DFT results

| crystal | symmetry | functional | average phonon frequency [1/cm] | equivalent Debye temperature for the first phonon frequency moment [K] | width of the largest phonon bandgap [1/cm] | vibrational energy at 0 K [meV atom⁻¹] | specific heat capacity at constant volume cV (T = 298 K) [kJ/(kg K)] |
|---|---|---|---|---|---|---|---|
| V4CrNiO12 | P1 | r2SCAN+U | 397 | 761 | 51 | 73.8 | 0.646 |